DFT results

Ni<sub>3</sub>Sn<sub>2</sub>:Au,Zn (5 Au_Ni per 12 Ni sites, 4 Zn_Sn per 8 Sn sites) by r²SCAN (remark: it fails the test of stability) => volume change on formation from the elements -3.69 %, enthalpy of formation -0.1730 eV/atom, E(compound) − E(competing phases) 0.0595 eV/atom
Ag<sub>3</sub>Sn:Cu,Al (4 Cu_Ag per 18 Ag sites, 1 Al_Sn per 6 Sn sites) by r²SCAN (remark: it fails the test of stability) => volume change on formation from the elements -4.97 %, enthalpy of formation 0.0180 eV/atom, E(compound) − E(competing phases) 0.065 eV/atom
Al-substituted Cu<sub>6</sub>Sn<sub>5</sub> (2 of 10 Sn sites) by r²SCAN => volume change on formation from the elements -4.57 %, enthalpy of formation -0.0567 eV/atom, E(compound) − E(competing phases) 0.0465 eV/atom
NiGa by r²SCAN => volume change on formation from the elements -19.8 %, enthalpy of formation -69.6 kJ/mol, E(compound) − E(competing phases) 7.6 kJ/mol, elastic modulus 140 GPa, bulk modulus 176 GPa, shear modulus 51 GPa